| Formula | Space group | Functional | Result |
|---|---|---|---|
| HfTiN | C2/m | GGA-PBEsol | unit cell volume (Z = 4) 163.7 Å³; volume per atom 13.64 Å³ |
| lead mercury zinc sulfide PbHg₃Zn₂S₆ | P3m1, #156 | PET-MAD-S 1.6 (machine-learned potential) | unit cell volume (Z = 1) 299.7 Å³ |
| Pt-Cu-Zn compound PtCu₆Zn₂ | C2/m, #12 | r²SCAN | unit cell volume 222.3 Å³; number of formula units Z 2 |
| silver gold fluoride AgAuF₄ | I4/mcm, #140 | PBEsol+D3(BJ) | unit cell volume (24 atoms) 335.9 Å³ |